Q: What does r²SCAN give for tetragonal B4 Lu1 Ru4 (I4_1/acd)?
A: The volume of the unit cell is 820.1 Å³ and the number of atoms in the cell is 72.

Task: estimate the r²SCAN+D4 result for trigonal Ag2 Ga1 In1 Se4 (P-3m1).
Answer: conventional cell volume (8 atoms) 203.3 Å³